- Ti2Te3 in R-3, (10-10) surface, ending in Ti2Te3 over Ti2Te3: r²SCAN+rVV10 surface energy 0.78 J/m²
- AgCu3Al3 in I4mm: hybrid DFT (HSE06) calculated band gap 0.00 eV
- Hf2CrAl3 in P63/mmc: DFT (r2SCAN) sizes of spin moments (with spin-orbit coupling, Hf) 0.31 μB, sizes of spin moments (with spin-orbit coupling, Cr) 2.99 μB, net spin moment (with spin-orbit coupling) 2.31 μB per formula unit
- NiGe in F-43m: PBEsol+DMFT largest lasting moment of a d shell in the paramagnet 0.039 μB, largest instantaneous moment of a d shell 0.989 μB, mass enhancement of the quasiparticles 1.159
- Mg2Pt3Al in Cmmm: DFT (r2SCAN) states at Fermi level with spin-orbit coupling 0.19 per eV per atom, cohesive energy with spin-orbit coupling 4.70 eV/atom
- Hg3Bi4Sb2 in P-1: r²SCAN+rVV10 (remark: metallic, and in good metals electrons carry most of the heat) bulk over shear modulus 2.51, longitudinal sound speed 1.98 km/s, transverse sound speed 1.01 km/s, mean sound speed 1.13 km/s, Debye temperature 108 K, minimum lattice thermal conductivity 0.23 W/(m K)
- P6/mmm CoSn(10-10) on R-3m YOF(0001): r²SCAN+rVV10 shortest distance across 2.07 Å
- LiAlCl4 in P21/c: DFT (r2SCAN) electron density of states mass 0.50 m_e, effective density of conduction states at 300 K 8.8e+18 per cm³, distance to the next conduction band 0.66 eV, hole mass 12 m_e, hole density of states mass 15 m_e, effective density of valence states at 300 K 1.4e+21 per cm³